First-principles data

TiN gate/9 ML AlN barrier/GaN channel stack (strain −1.1%, In in channel plane 2); PBE (remark: planes in order from the GaN); sheet carrier density n$_{s}$ 19.9 10¹²/cm²; smallest buckling amplitude among the nitride planes 0.59 angstrom; 2DEG depth 3.80 angstrom; subband level spacing ΔE$_{sub}$ 0.921 eV